At the r2SCAN level, In3SnBi (P21/m, monoclinic) shows a volume per atom of 29 Å3/atom.

According to r2SCAN, UAu2Al (Pnma, orthorhombic) has a resistivity × MFP, worst axis of 35.6 ×10⁻¹⁶ Ω m².

According to r2SCAN, tantalum diarsenide (C2/m, monoclinic) has a Pugh ratio (K/G) of 1.36, a vl of 5.30 km s⁻¹, a speed of sound (transverse waves) of 3.23 km s⁻¹, a Debye velocity of 3.57 km s⁻¹, a Debye temperature θD of 405 K and a theoretical minimum κL of 0.95 W/mK.

According to r²SCAN+rVV10, the (010) surface of TaNbNi2Al4 (Cm) (9.4 Å film) has a theoretical band gap Eg of 0.0 eV.

According to r2SCAN, CaIn (I4/mmm, tetragonal) has a slope of ω(P) for the highest-energy phonon of 7.4 cm-1/GPa, a Grüneisen parameter of the highest-frequency mode of 1.40, a minimum Grüneisen coefficient of vibrational modes with wavenumbers of at least 50 cm-1 of 0.2 and a K0 of 38 GPa.

According to r2SCAN, Ba4AuN (Cmcm, orthorhombic) has an ε2^inter(3 eV) of 4.6 and an ε2^inter(5 eV) of 4.3.

At the r2SCAN level, v(Cr)^{0} in Cr3GaN (P-4m2, tetragonal) (under Cr-rich growth conditions, 1a site at x = 0, y = 0, z = 0) shows an E_f of 0.7 eV.

At the r2SCAN level, NdPdSb (P63/mmc) shows an ε2^inter(0.5 eV) of 2.6, an ε2^inter(0.75 eV) of 1.7, an ε2^inter(1 eV) of 4.4, an ε2^inter(1.25 eV) of 39, an ε2^inter(1.5 eV) of 26 and an ε2^inter(2 eV) of 19.

According to r²SCAN+rVV10, RbBiSeS (R3m, rhombohedral) has a dNN(Bi–S) of 2.87 Å, a dNN(Bi–Se) of 2.95 Å and a dNN(Rb–S) of 3.29 Å.

According to r²SCAN and r²SCAN+rVV10, silicon monotelluride (Cm, monoclinic) (remark: signs depend on the cell's orientation) has a Pockels coefficient r21 of -3.48 pm/V, a Pockels coefficient r62 of -2.09 pm/V, a Pockels coefficient r23 of 0.95 pm/V and a Pockels coefficient r42 of -0.09 pm/V.

At the r2SCAN level, MnRuRhGe (F-43m, cubic) shows a net magnetic moment μ of 0.0 Bohr magnetons per atom.

According to r²SCAN+rVV10, C8H7FO2 (P21/c, monoclinic) has a formation energy per atom of -0.4 eV/atom.

At the r²SCAN+U level, Co2Ge3O8 (C2/m, monoclinic) shows a dNN(Ge–O) of 1.85 Å and a dNN(Co–O) of 1.98 Å.

According to r2SCAN, Na2ZnSnO4 (P2/m, monoclinic) has a conduction-band density-of-states effective mass of 0.33 m_e, an effective density of states in the conduction band at 300 K of 4.7e+18 cm^-3, an energy offset of the second conduction band from the first of 3.58 eV, a hole effective mass mh* of 2.3 m_e, a valence band DOS mass of 7.0 m_e and an effective valence band density of states (300 K) of 4.6e+20 cm^-3.

At the r²SCAN+rVV10 level, SnGe4Te4Se (R3m) shows a shear modulus of 26.6 GPa, an E-modulus of 64.6 GPa, a Poisson ratio of 0.21, a mass per unit volume of 6.09 g cm⁻³, a bulk modulus B of 34.7 GPa and an A^U of 2.7.

At the HSE06 level, K2LiVCl6 (Fm-3m) shows a magnitude of the largest V magnetic moment within atomic spheres of 1.75 μ_B.

At the r²SCAN+rVV10 level, Si43Se57 glass (remark: a learned potential made the glass) shows a dens. of 3.22 g cm⁻³.

According to r²SCAN+rVV10, NaTl2ScCl6 (P21/c) has an energy spacing of the two uppermost valence bands of 0.00 eV.

According to rVV10, HfWSe4 (P2/m, monoclinic) ((001) biaxial strain, ε = +0.75%) has a D(E) averaged from about 0.2 eV below to about 0.2 eV above EF of 0.585 states/eV per atom, an E_strain of 1.042 meV/atom and a mean biaxial stress (tension positive) of 0.921 GPa.

According to PBEsol, Sr2Ag8ZnHg (P-6m2) has a lowest optical phonon frequency at Γ (imaginary shown as negative) of 43.97 cm⁻¹.

According to r²SCAN+U and HSE06, h-yttrium manganate (P63cm, hexagonal) has a maximum thickness-shear electromechanical coupling coefficient k² of 0.8 %, a maximum effective transverse piezoelectric coefficient e31,f of 0.34 C m⁻² and a largest energy harvesting figure of merit e31,f²/ε of 0.72 GPa.

According to r²SCAN + SOC, As2Se2S (R-3m, rhombohedral) (remark: The undoped crystal's own electrons and holes change the coefficient by 10 μV/K or more up to 10¹⁸ per cm³ at 600 K and up to 10¹⁹ at 900 K, and the second set's often at heavier doping and lower temperature too. Those values hang on the gap, and on giving electrons and holes the same relaxation time. r2SCAN usually makes a gap too narrow. HSE06 gives these bands a gap of 0.80 eV) has an intrinsic σ/τ at 300 K of 2.3e-05 ×10¹⁸ per Ω m s, an intrinsic σ/τ at 600 K of 0.024 ×10¹⁸ per Ω m s and an intrinsic σ/τ at 900 K of 0.34 ×10¹⁸ per Ω m s.

At the r2SCAN level, Li2Ba2RuO6 (C2/m, monoclinic) shows an on-site magnetic moment m_Ru of 1.08 μ_B.

At the r2SCAN level, Sc5CS5 (C2/m, monoclinic) shows a B0 of 98 GPa.

According to HSE06, AgAuTe (C2/m, monoclinic) has a theoretical band gap Eg of 0.0 eV.

At the r2SCAN level, Ca5Pd2In (I4/mcm) shows an elastic stiffness C11 of 54.9 GPa, an elastic stiffness C12 of 35.3 GPa, an elastic stiffness C13 of 26.0 GPa, an elastic stiffness C33 of 55.5 GPa, an elastic stiffness C44 of 24.0 GPa and an elastic stiffness C66 of 28.6 GPa.

According to r2SCAN, Mg4SnAs2Se3 (I-4m2) has a volume per atom of 27 Å3/atom.

At the r²SCAN+rVV10 level, R3m InGaZnO4(11-20) on a Fm-3m Ar(111) substrate shows an interface separation energy of 0.18 J m⁻², a shortest nearest-neighbour distance across the interface of 3.02 Å and a potential step due to the interface dipole of 0.26 eV.

According to r2SCAN, K2CaRhO4 (P2/m, monoclinic) has a density of electronic states at εF of 0.34 per eV per atom.

At the HSE06 level, MgAl2O4 spinel (Fd-3m) (+1% uniaxial strain along [110]) shows a theoretical band gap Eg of 7.1 eV.

According to r²SCAN + SOC, valence-band holes in Ba3Al2P4 (C2/c, monoclinic) has a Seebeck coefficient (1e+18 cm⁻³ doping, 600 K) of 618 μV/K, a Seebeck coefficient (1e+19 cm⁻³ doping, 600 K) of 421 μV/K, a Seebeck coefficient (1e+20 cm⁻³ doping, 600 K) of 235 μV/K and a Seebeck coefficient (1e+21 cm⁻³ doping, 600 K) of 95 μV/K.

At the r²SCAN+rVV10 level, Pm-3m YMg(100) on a P4/nmm BiOI(001) substrate shows a shortest nearest-neighbour distance across the interface of 3.02 Å and a potential step due to the interface dipole of -2.19 eV.